Simulation summary

Calculations on Sn substituting for P in Pd$_3$P$_2$S$_8$ (P$\bar{3}$m1, trigonal) (1 out of 4) with r2SCAN+D3(BJ) (remark: doubtful: the moment doesn't fit the electron count, so bands are partly filled on this k-mesh) yield a net spin magnetic moment per cell of 0.780 Bohr magnetons and a max. atomic spin moment m$_s$ of 0.203 Bohr magnetons. Calculations on neutral Cu in an interstitial position in CaCN$_2$ (R$\bar{3}$m, rhombohedral) (supercell of 52 atoms) with LDA yield a net spin magnetic moment per cell of 0.998 Bohr magnetons and a max. atomic spin moment m$_s$ of 0.035 Bohr magnetons. Calculations on N substituting for O in KTaO3 (Pm-3m) (4.17% N) with PBEsol yield a net spin magnetic moment per cell of 1 Bohr magnetons and a max. atomic spin moment m$_s$ of 0.499 Bohr magnetons. With PBE, we obtain for the neutral Sn vacancy (site 2 of 3) in Sn$_3$GeSi$_2$N$_8$ (Pm, monoclinic) (supercell of 28 atoms) a net spin magnetic moment per cell of 4 Bohr magnetons and a max. atomic spin moment m$_s$ of 0.295 Bohr magnetons. With PBE, we obtain for a neutral As vacancy in In3P2As (I-4m2) (30-atom cell) (remark: doubtful: the moment doesn't fit the electron count, so bands are partly filled on this k-mesh) a net spin magnetic moment per cell of 0.745 Bohr magnetons and a max. atomic spin moment m$_s$ of 0.027 Bohr magnetons. Calculations on the neutral Sc vacancy in LaSc$_2$S$_4$I (P4/mmm, tetragonal) (supercell of 32 atoms) with PBE (remark: doubtful) yield a net spin magnetic moment per cell of 0.002 Bohr magnetons and a max. atomic spin moment m$_s$ of 0.000 Bohr magnetons. Calculations on Sn substituting for As (next to 4 Al) in InGaAl4As6 (P2) (1 in 12) with r²SCAN (remark: doubtful) yield a net spin magnetic moment per cell of 0.328 Bohr magnetons and a max. atomic spin moment m$_s$ of 0.095 Bohr magnetons. With PBEsol, we obtain for In substituting for Zn (site 2 of 2) in 4H-ZnS (P6$_3$mc, hexagonal) (doped with 25% indium) (remark: doubtful: the moment doesn't fit the electron count, so bands are partly filled on this k-mesh) a net spin magnetic moment per cell of 0.631 Bohr magnetons and a max. atomic spin moment m$_s$ of 0.111 Bohr magnetons. With PBE, we obtain for In substituting for Sn in cotunnite-type SnCl2 (Pnma) (1 in 8) a net spin magnetic moment per cell of 1 Bohr magnetons and a max. atomic spin moment m$_s$ of 0.290 Bohr magnetons. With HSE06, we obtain for the neutral As vacancy in Al$_2$PAs (P3m1, trigonal) (supercell of 36 atoms) a net spin magnetic moment per cell of 1 Bohr magnetons and a max. atomic spin moment m$_s$ of 0.044 Bohr magnetons. Calculations on the neutral Cs vacancy in Cs$_2$MnNiI$_6$ (P$\bar{3}$m1, trigonal) (supercell of 30 atoms) with PBE yield a net spin magnetic moment per cell of 8.001 Bohr magnetons and a max. atomic spin moment m$_s$ of 4.147 Bohr magnetons. With PBE, we obtain for Sn substituting for As (3-fold site) in RbLaAl$_2$As$_2$ (Pm, monoclinic) (1 out of 8) (remark: doubtful) a net spin magnetic moment per cell of 0.352 Bohr magnetons and a max. atomic spin moment m$_s$ of 0.026 Bohr magnetons. Calculations on In substituting for Pt in CdPtF$_6$ (R$\bar{3}$, rhombohedral) (1 out of 4) with PBE yield a net spin magnetic moment per cell of 1 Bohr magnetons and a max. atomic spin moment m$_s$ of 0.172 Bohr magnetons. With PBE+D3(BJ), we obtain for a neutral N self-interstitial in Al$_6$P$_5$N (P31m, trigonal) (supercell of 36 atoms) a net spin magnetic moment per cell of 1 Bohr magnetons and a max. atomic spin moment m$_s$ of 0.106 Bohr magnetons. With revTPSS, we obtain for Mg substituting for Sc (4-fold site) in Sc$_2$GaAlO$_6$ (Cm, monoclinic) (doped with 25% magnesium) a net spin magnetic moment per cell of 1 Bohr magnetons and a max. atomic spin moment m$_s$ of 0.523 Bohr magnetons. With PBE, we obtain for the neutral Si vacancy (site 5 of 5) in SnSi$_5$C$_6$ (P3m1, trigonal) (supercell of 36 atoms) (remark: doubtful: the moment doesn't fit the electron count, so bands are partly filled on this k-mesh) a net spin magnetic moment per cell of 1.285 Bohr magnetons and a max. atomic spin moment m$_s$ of 0.174 Bohr magnetons.